Computed values

Q: What does r²SCAN+U+rVV10 give for trigonal VAlKBr6 (space group P-31c)?
A: The magnetic moment is 0.00 μB per formula unit.

Task: estimate the r²SCAN+U result for V2MoO8 (space group P21/m).
Answer: magnetic moment 0.00 μB per formula unit

Q: What does r²SCAN+rVV10 give for monoclinic In4Au2Yb (space group P21/m)?
A: The magnetic moment is 0.00 μB per formula unit.

Q: What does r2SCAN give for hexagonal MgSc2N (space group P63/mmc)?
A: The magnetic moment is 0.00 μB per formula unit.

Q: What does r2SCAN give for monoclinic BiTl2NaF6 (space group C2/c)?
A: The magnetic moment is 0.00 μB per formula unit.

Task: estimate the HSE06+D3 result for orthorhombic BHSe (space group Pnnm).
Answer: magnetic moment 0.00 μB per formula unit

Task: estimate the r²SCAN+U result for monoclinic MoTl3F6 (space group C2/m) (remark: the magnetic order is undecided).
Answer: magnetic moment 3.0 μB per formula unit

Q: What does HSE06 give for orthorhombic Co5Si6 (space group Immm) (remark: another spin order may be lower)?
A: The magnetic moment is 3.40 μB per formula unit.

Task: estimate the r²SCAN+rVV10 result for Y2AlTe (space group Cmcm).
Answer: magnetic moment 0.00 μB per formula unit

Q: What does AM05 give for trigonal Mn2AsCl (space group P3m1) (remark: not the ground state)?
A: The magnetic moment is 9.04 μB per formula unit.

Task: estimate the r²SCAN+U result for tetragonal FeTlF4 (space group P4/mbm).
Answer: magnetic moment 0.00 μB per formula unit

Task: estimate the r²SCAN+rVV10 result for rhombohedral InCdPSe (space group R3m).
Answer: magnetic moment 0.00 μB per formula unit

Q: What does PBEsol give for monoclinic NiPtFe2 (space group P2/m) (remark: another spin order may be lower)?
A: The magnetic moment is 6.4 μB per formula unit.

Q: What does PBE give for CsMnF4 (space group P4/mbm)?
A: The magnetic moment is 4.00 μB per formula unit.

Q: What does optB88-vdW give for Lu2FeAl3 (space group R-3m)?
A: The magnetic moment is 1.89 μB per formula unit.

Q: What does r2SCAN give for cubic BiCo6Y12 (space group Im-3)?
A: The magnetic moment is 1.09 μB per formula unit.

Task: estimate the r2SCAN result for monoclinic Ta2Hf6BaSb4S24 (space group C2/m).
Answer: magnetic moment 0.00 μB per formula unit

Q: What does HSE06 give for tetragonal InCsO2 (space group I-42d)?
A: The magnetic moment is 0.00 μB per formula unit.

Q: What does r2SCAN give for rhombohedral Zn8Cu9La2 (space group R-3m)?
A: The magnetic moment is 0.00 μB per formula unit.

Task: estimate the r2SCAN result for Fe7Co5Ni2 (space group P2/m) (remark: another spin order may be lower).
Answer: magnetic moment 31.14 μB per formula unit

Task: estimate the r²SCAN+rVV10 result for orthorhombic ZnMgTe3 (space group Pnma).
Answer: magnetic moment 0.00 μB per formula unit

Task: estimate the r2SCAN result for tetragonal ZnPt5Co4 (space group P4/mmm) (remark: another spin order may be lower).
Answer: magnetic moment 9.92 μB per formula unit

Task: estimate the PBEsol result for trigonal Ni9PtMn2 (space group P-3m1) (remark: another spin order may be lower).
Answer: magnetic moment 11.71 μB per formula unit

Q: What does HISS give for ZrV2S4Se2 (space group P-3m1) (remark: another spin order may be lower)?
A: The magnetic moment is 2.24 μB per formula unit.